Computed values

With PBEsol, we obtain for zinc-blende SiGe a cell volume V (8 atoms) of 170.1 Å³.
With PBE+D3(BJ), we obtain for monoclinic CrBr2 [C2/m] (remark: not the ground state) a volume of the conventional unit cell of 156.8 Å³ and a number of atoms in the cell of 6.
With r²SCAN, we obtain for CdHgZn2S4 [Ama2] a unit cell volume (32 atoms) of 719.4 Å³.
With PBEsol, we obtain for monoclinic Pb2ZnSnSe2S2 [Pm] a unit cell volume of 594.5 Å³ and a number of atoms in the cell of 24.
With LDA, we obtain for tetragonal Pt2AgGa [P4/mmm] a unit cell volume of 58.63 Å³, a number of formula units Z of 1 and a volume per atom of 14.66 Å³.
With r²SCAN, we obtain for rhombohedral Nb2GaAl3 [R-3m] a unit-cell volume (hexagonal axes) of 280.7 Å³ and a number of formula units Z of 3.
Calculations on K2SO4 [Pnma] with r2SCANh yield a cell volume (Z = 4) of 427.8 Å³.
Calculations on hexagonal HfRh6Si3P [P-6m2] with r²SCAN yield a cell volume of 153.3 Å³ and a number of formula units Z of 1.